Computed values

compound, symmetry, case, functional, work function Φ [eV]
ThSnN, P4/nmm, (102) surface, r²SCAN+rVV10, 3.29